Task: estimate the DFT (r2SCAN) result for CaCo3Rh3As4 in No. 187.
Answer: shortest Co–As distance 2.37 Å, shortest Rh–As distance 2.41 Å and shortest Ca–As distance 2.90 Å